DFT results

crystal	space group	method	field gradient Vzz (Li) [×10²¹ V/m²]	field gradient's asymmetry (Li)	quadrupole coupling size (Li) [MHz]	highest NQR line (Li) [MHz]	field gradient Vzz (Ga) [×10²¹ V/m²]	field gradient's asymmetry (Ga)
Na2LiGaBr4	Imma	r2SCAN+rVV10	-0.016	0.64	0.015	0.008	0.34	0.27